DFT results

r2SCAN gives In5La9Ru4 in I4/mmm a color coordinate L* of 77, an a* of -2, a CIELAB yellow-blue coordinate b* of -2 and a C* of 3.

r2SCAN+U predicts that NiO5Tc in C2/c has a convex hull distance ΔE_hull of 175 meV per atom and a density ρ of 3.77 g/cm^3.

r2SCAN predicts that In2IrPt2SnY3 in Amm2 has an ε′(633 nm) of 8.8 and an imaginary permittivity ε″ at 633 nm of 16.

PBEsol predicts that Ag2SnSb2 in R-3m has a formation enthalpy of 0.11 eV/atom.